First-principles data

HISS+SOC run on Ti4AuAl3 in P4/mmm finished: N(E) within ~0.2 eV of E_F = 0.575 states/eV per atom
r2SCAN run on KLa5O13V2 in C2/m finished: elastic stiffness constant C11 = 165 GPa, elastic stiffness constant C12 = 69.7 GPa, elastic stiffness constant C13 = 60.7 GPa, elastic stiffness constant C22 = 185 GPa, elastic stiffness constant C23 = 67.8 GPa, elastic stiffness constant C33 = 152 GPa
r2SCAN+D3(BJ) run on C9H7As3 in P-1, at a pressure of 4 GPa finished: distance from hydrogen to the furthest atom in its first coordination sphere = 1.088 Å, ΔV/V_0 = -22.25 %
HSE06 + SOC run on CuInP2Se6 in P-31c, electrons finished: peak relaxation-time-normalized power factor at 300 K = 3.7 ×10¹⁰ W/(m K² s), peak relaxation-time-normalized power factor at 600 K = 12 ×10¹⁰ W/(m K² s), peak relaxation-time-normalized power factor at 900 K = 22 ×10¹⁰ W/(m K² s)
HSE06 run on BaCu2Se4Si in I222, +1.6% uniaxial deformation along [100], cell otherwise fixed finished: calculated band-gap energy = 1.8 eV; vs measured: unstrained BaCu2Se4Si (trigonal): band gap = 2.62 eV (single crystal)
r2SCAN with HSE06's shift run on a-Se59Ge25Sb16 (remark: a learned potential made the glass; this method failed a lab check: Tauc gap, between like materials) finished: calculated Tauc-plot optical bandgap = 1.347 eV
r2SCAN+rVV10 run on RbCeHgSe3 in Cmcm finished: first-neighbor distance r(Hg–Se) = 2.61 Å, first-neighbor distance r(Ce–Se) = 3.00 Å, first-neighbor distance r(Rb–Se) = 3.44 Å
HSE06 run on BeHgSe2 in I-42d, Br at the Se position finished: (0/+) CTL above the VBM = 1.86 eV, (0/+) CTL below the CBM = 0.00 eV
r2SCAN+U run on B6CrO18ScSr6 in R-3 finished: shear modulus μ = 53.0 GPa, modulus of elasticity in tension = 134 GPa, Poisson ratio = 0.27, ρ = 4.25 g/cm³, B = 95.1 GPa, universal elastic anisotropy (A_U) = 0.30
r2SCAN+rVV10 run on AsGaSZn (11-20) surface in R3m finished: surface ionization energy = 5.4 eV
r2SCAN+D3(BJ) run on Cl3CoLi in Cmc2_1, alternating spin-up and spin-down (001) planes finished: ρ = 2.720 g/cm³, average nearest-neighbor distance = 2.282 Å
PET-OMAD-S (machine-learned potential) run on Al2AsCuSe2 in I-4m2 finished: lowest optical phonon frequency at Γ (imaginary shown as negative) = 62.01 cm-1, average lattice thermal conductivity at 300 K = 9.071 W/(m K), lattice thermal conductivity perpendicular to the c axis at 300 K = 10.62 W/(m K), average κ_L at 300 K (isotopically pure) = 9.231 W/(m K)
r2SCAN+rVV10 run on Ba7O2Sb3 in I4/mmm finished: incompressibility = 40 GPa
r2SCAN run on spinel MnSc2Se4 finished: elastic stiffness constant C11 = 85.7 GPa, elastic stiffness constant C12 = 53.7 GPa, elastic stiffness constant C44 = 30.6 GPa
r2SCAN run on In2TiZn in P4/mmm finished: ΔE_f = -0.2 eV per atom
LDA run on NbTa3W2 in P4/mmm finished: N(E) within ~0.2 eV of E_F = 0.909 states/eV per atom